* Mn2Sb (space group P4/nmm, no. 129): MACE-MPA-0 (machine-learned potential) (remark: not the ground state) conventional cell volume 99.99 Å³, number of formula units Z 2, volume per atom 16.67 Å³
* Mo2CP (space group P63/mmc): MACE-MPA-0 (machine-learned potential) unit cell volume 96.67 Å³, number of formula units Z 2
* AgO (space group P42/mmc, no. 131): PET-OMAD-S (machine-learned potential) conventional cell volume 56.88 Å³, number of formula units Z 2, volume per atom 14.22 Å³
* MoFe2B4 (space group Immm): PET-OMat-S (machine-learned potential) unit cell volume (14 atoms) 116.1 Å³, volume per atom 8.294 Å³
* CsRh3PbS2 (space group R-3m): PBEsol unit cell volume (hexagonal axes, Z = 3) 542.4 Å³, volume per atom 25.83 Å³
* Al4O5 (space group C2/c, no. 15): r2SCAN unit cell volume 397.4 Å³, number of atoms in the cell 36, volume per atom 11.04 Å³
* LiSn3AsTe5 (space group R3m, no. 160): HSE06 cell volume (hexagonal axes) 890.4 Å³, number of atoms in the cell 30
* MgY2VO6 (space group P21/c, no. 14): PBE+U cell volume V 229.4 Å³, number of formula units Z 2
* AgAlSeTe (space group Cc, no. 9): r²SCAN+SOC unit cell volume (16 atoms) 440.9 Å³
* Ba7Sb3O2 (space group I4/mmm, no. 139): r²SCAN+rVV10 unit cell volume (24 atoms) 817.7 Å³
* Pt6Co5Si (space group Cmmm, no. 65): PET-OMat-S (machine-learned potential) cell volume 324.8 Å³, number of formula units Z 2, volume per atom 13.54 Å³
* Sr2AlTaO6 (space group C2/m, no. 12): OFR2 volume of the conventional unit cell (Z = 2) 235.6 Å³
* Ni2GeO4 (space group Fd-3m, no. 227): MACE-MPA-0 (machine-learned potential) unit cell volume (Z = 8) 580.2 Å³
* LiAgFeBr5 (space group C2/c, no. 15): r²SCAN+U+rVV10 volume of the conventional unit cell (Z = 4) 895.4 Å³
* TiNb2Mo2N5 (space group P3m1): r²SCAN+SOC unit cell volume (10 atoms) 103.1 Å³
* high-pressure orthorhombic FeP4: r²SCAN+rVV10 unit-cell volume 279.6 Å³, number of formula units Z 4, volume per atom 13.98 Å³